First-principles data

Compound	Symmetry	Theory	Result
AlPt2PdZr3Mg2	#38	r2SCAN meta-GGA	electrons per atom (filled shells, Zr 4d) 3.1; band centre from the Fermi level (filled shells, Zr 4d) -2.35 eV; electrons per atom (filled shells, Pd 4d) 9.4; band centre from the Fermi level (filled shells, Pd 4d) -3.89 eV; electrons per atom (filled shells, Pt 5d) 8.9; band centre from the Fermi level (filled shells, Pt 5d) -4.10 eV
α-CuN2O6	-	r2SCAN meta-GGA	electrons per atom (filled shells, Cu 3d) 9.3; band centre from the valence band top (filled shells, Cu 3d) -2.08 eV; electrons per atom (filled shells, N 2p) 1.8; band centre from the valence band top (filled shells, N 2p) -8.49 eV; electrons per atom (filled shells, O 2p) 4.5; band centre from the valence band top (filled shells, O 2p) -4.07 eV
CdCu5Br12	#12	r2SCAN+U+rVV10	electrons per atom (filled shells, Cu 3d) 9.5; band centre from the valence band top (filled shells, Cu 3d) -3.37 eV; electrons per atom (filled shells, Cd 4d) 10; band centre from the valence band top (filled shells, Cd 4d) -7.47 eV; electrons per atom (filled shells, Br 4p) 5.4; band centre from the valence band top (filled shells, Br 4p) -2.08 eV
In2Ag3La4	#12	r2SCAN meta-GGA	electrons per atom (filled shells, In 5s) 1.2; band centre from the Fermi level (filled shells, In 5s) -5.39 eV; electrons per atom (filled shells, In 5p) 2.3; band centre from the Fermi level (filled shells, In 5p) -1.45 eV
BiPd6Nb	#123	r2SCAN meta-GGA	electrons per atom (filled shells, Nb 4d) 3.9; band centre from the Fermi level (filled shells, Nb 4d) -3.50 eV; electrons per atom (filled shells, Pd 4d) 9.3; band centre from the Fermi level (filled shells, Pd 4d) -3.32 eV; electrons per atom (filled shells, Bi 6s) 1.7; band centre from the Fermi level (filled shells, Bi 6s) -11.46 eV
ZnBi2Ba3O9	#164	r2SCAN meta-GGA	electrons per atom (filled shells, Zn 3d) 9.9; band centre from the Fermi level (filled shells, Zn 3d) -4.37 eV; electrons per atom (filled shells, O 2p) 5.2; band centre from the Fermi level (filled shells, O 2p) -1.68 eV
Pd2BaSb2	#11	r2SCAN+rVV10	electrons per atom (filled shells, Sb 5p) 3.7; band centre from the Fermi level (filled shells, Sb 5p) -3.09 eV
Pt7Ni2La3	#166	r2SCAN meta-GGA	electrons per atom (filled shells, La 5d) 2.1; band centre from the Fermi level (filled shells, La 5d) -3.33 eV; electrons per atom (filled shells, La 4f) 0.2; band centre from the Fermi level (filled shells, La 4f) -2.45 eV; electrons per atom (filled shells, Ni 3d) 8.8; band centre from the Fermi level (filled shells, Ni 3d) -1.75 eV
Pt3La2P	#69	r2SCAN meta-GGA	electrons per atom (filled shells, P 3p) 3.7; band centre from the Fermi level (filled shells, P 3p) -3.93 eV
NbOI2	C2	r2SCAN+rVV10	electrons per atom (filled shells, Nb 4d) 3.3; band centre from the valence band top (filled shells, Nb 4d) -2.88 eV; electrons per atom (filled shells, O 2p) 4.7; band centre from the valence band top (filled shells, O 2p) -4.14 eV; electrons per atom (filled shells, I 5p) 5.1; band centre from the valence band top (filled shells, I 5p) -2.48 eV
Bi2ScRb3	#72	r2SCAN+rVV10	electrons per atom (filled shells, Bi 6p) 4.5; band centre from the valence band top (filled shells, Bi 6p) -1.12 eV
ordered In0.5Al0.5P	#122	r2SCAN meta-GGA	electrons per atom (filled shells, In 5s) 1.0; band centre from the valence band top (filled shells, In 5s) -5.73 eV; electrons per atom (filled shells, In 5p) 1.7; electrons per atom (filled shells, Al 3p) 1.7; electrons per atom (filled shells, P 3p) 3.9; band centre from the valence band top (filled shells, P 3p) -2.46 eV